Calculated properties

Crystal  Symmetry  System  Functional  Remark  Result
SbSn2  #141  -  r²SCAN+rVV10  -  formation energy 0.1 eV/atom
Al3Er5Ge4Ni3  #59  -  DFT-r2SCAN  -  absorption of a small sphere in water (400 to 700 nm) 13 μm²/μm³; absorption of a small sphere in water (700 to 1350 nm) 4.3 μm²/μm³
GdO4Pu  #141  -  DFT-r2SCAN  -  energy above hull 0.0 meV/atom; cohesive energy 6.53 eV/atom; density 10.07 g/cm³; formation energy with spin-orbit coupling -3.474 eV/atom
Ag3AlF6  #14  -  DFT-r2SCAN  -  elastic constant (C44) 11.7 GPa; elastic constant (C55) 12.2 GPa; elastic constant (C66) 7.9 GPa; elastic constant (C15) 5.0 GPa; elastic constant (C25) 6.2 GPa; elastic constant (C35) 15.3 GPa
LaNb3S6  #182  temperature: 900, carriers: holes, doping: 19  r²SCAN's bands with HSE06's correction to the gap (with spin-orbit coupling)  -  computed band gap with spin-orbit coupling 1.19 eV
ordered CsNpSe0.5S1.5  #156  -  r²SCAN+rVV10  -  mean Bader charge (Cs) 0.77 e; mean Bader charge (Np) 1.86 e; mean Bader charge (Se) -1.27 e; mean Bader charge (S) -1.33 e
Ga2SSe2  #9  -  DFT-r2SCAN  -  bulk over shear modulus 1.51; longitudinal sound speed 3.77 km/s; transverse sound speed 2.24 km/s; mean sound speed 2.48 km/s; Debye temperature 254 K; minimum lattice thermal conductivity 0.55 W/(m K)
Au2BaBiSb  #129  -  r²SCAN+rVV10  -  absorption of a small sphere in water (400 to 700 nm) 16 μm²/μm³; absorption of a small sphere in water (700 to 1350 nm) 6.7 μm²/μm³
La2MgAu3Al4  P-4m2  -  DFT-r2SCAN  -  permittivity at 633 nm (ε1) 0.86; permittivity at 633 nm (ε2) 15
NaMg4Sb3  R-3m  -  PET-MAD-S 1.6+D3(BJ) (machine-learned potential)  -  formation energy -0.6 eV/atom
YRhSn  Pnma  -  DFT-r2SCAN  -  field gradient Vzz (Y) 2.65 ×10²¹ V/m²; field gradient's asymmetry (Y) 0.41; field gradient Vzz (Rh) 9.72 ×10²¹ V/m²; field gradient's asymmetry (Rh) 0.47; field gradient Vzz (Sn) 13.1 ×10²¹ V/m²; field gradient's asymmetry (Sn) 0.42
C13H17ClN4O  #2  -  r²SCAN+rVV10  -  electrons per atom (filled shells, N 2p) 3.5; band centre from the valence band top (filled shells, N 2p) -5.67 eV; electrons per atom (filled shells, Cl 3p) 5.7; band centre from the valence band top (filled shells, Cl 3p) -0.86 eV
Y2CuFeO6  P21/c  -  r²SCAN+U  -  energy above hull 8 meV/atom; density 5.93 g/cm³
largely disordered Ba3Ru on amorphous HfO2 with 2 O/nm² between them  -  -  r²SCAN with HSE06 band edges  a learned potential made the glass; doubtful  hole barrier 4.623 eV
GaNbNi6  #221  -  DFT-r2SCAN  -  density 9.26 g/cm³; cohesive energy 4.94 eV/atom; states at Fermi level 0.152 per eV per atom
Ni2SiZr  #63  -  DFT-r2SCAN  -  unscreened plasma energy of free electrons 3.54 eV; least unscreened plasma energy over polarisations 2.71 eV; lowest plasmon 18.46 eV; plasmonic quality −ε1/ε2 at 633 nm 0.01; sunlight absorbed by an opaque piece 44 %; daylight through a 10 nm film 22 %